First-principles data

Q: What does RPBE give for scandium digermanide in Cmcm (compare: mixture)?
A: The volume in RPBE is 19.16 Å³ per atom and the formation energy in RPBE is -0.525 eV per atom.